DFT results

formula  symmetry  system  functional  result
B1 ThSe  -  -  r2SCAN+rVV10  least plasma energy over polarisations 5.47 eV; share of sunlight that a flat surface absorbs 31 %; plasmonic quality −ε1/ε2 at 633 nm 1.36; reflectance at 633 nm 65 %; transmittance of daylight through a film 200 nm thick 0.0 %; contrast of the reflectance between polarisations at 633 nm 0 points
ZrSBr  Pmmn, No. 59  -  r2SCAN meta-GGA  least plasma energy over polarisations 0.58 eV; share of sunlight that a flat surface absorbs 58 %; plasmonic quality −ε1/ε2 at 633 nm 0.00; reflectance at 633 nm 40 %; transmittance of daylight through a film 10 nm thick 85 %
ThYS₂  R-3m, No. 166  wavelength: 633, thickness: 10  DFT (PBEsol)  least plasma energy over polarisations 5.91 eV; reflectance at 633 nm 73 %; plasmonic quality −ε1/ε2 at 633 nm 1.58; lightness L* 81; redness a* 6; yellowness b* 27
Sr3Hg11Te2  R-3m  wavelength: 633, thickness: 10  r2SCAN+rVV10  least plasma energy over polarisations 0.45 eV; ratio of the second-greatest to the greatest of the three principal plasma energies 1; reflectance at 633 nm 63 %; plasmonic quality −ε1/ε2 at 633 nm 0.41; lightness L* 80; redness a* 4
AcB6  Pm-3m  wavelength: 555, thickness: 10  DFT (PBEsol)  least plasma energy over polarisations 5.86 eV; ratio of the second-greatest to the greatest of the three principal plasma energies 1; width of the clear window above the lowest plasmon 0.20 eV; reflectance at 555 nm 18 %; plasmonic quality −ε1/ε2 at 555 nm 0.00; lightness L* 47
Ga₂₅Na₉N₂₅  P3m1, No. 156  wavelength: 1064, thickness: 10  DFT (PBEsol)  least plasma energy over polarisations 0.00 eV; ratio of the second-greatest to the greatest of the three principal plasma energies 1; width of the clear window above the lowest plasmon 1.11 eV; reflectance at 1064 nm 71 %; plasmonic quality −ε1/ε2 at 1064 nm 1.12; lightness L* 34
SrSbSeIF  P4/nmm  -  r2SCAN meta-GGA  least plasma energy over polarisations 0.01 eV; share of sunlight that a flat surface absorbs 37 %; plasmonic quality −ε1/ε2 at 1064 nm 3.95; reflectance at 1064 nm 72 %; contrast of the reflectance between polarisations at 1064 nm 68 points
SrPo₆Te₂  P4/nmm, No. 129  wavelength: 350, thickness: 10  DFT (PBEsol)  least plasma energy over polarisations 0.34 eV; ratio of the second-greatest to the greatest of the three principal plasma energies 1; reflectance at 350 nm 68 %; plasmonic quality −ε1/ε2 at 350 nm 2.00; lightness L* 97; redness a* -2